Simulation summary

When Ni9SiSb2 [P4/mmm] is calculated with r2SCAN meta-GGA, the formation energy is -0.19 eV per atom. We ran r2SCAN meta-GGA on non-crystalline (Nb2O5)0.326(Ta2O5)0.156(WO3)0.267(TiO2)0.252 (remark: a learned potential made the glass) and found that its static dielectric constant is 20.564. When PdZrF6 [I4/m, #87] (using the CuZrF6 cell parameters) is calculated with PBEsol+DMFT, the largest lasting moment of a d shell in the paramagnet is 1.834 μB and the largest instantaneous moment of a d shell is 1.878 μB. We ran r2SCAN meta-GGA on ZnP3 [Pmmn, #59] (absolute temperature 600 K) and found that its median free path (heat carriers) is 39 nm, its median speed (heat carriers) is 3.4 km/s and its median lifetime (heat carriers) is 11 ps.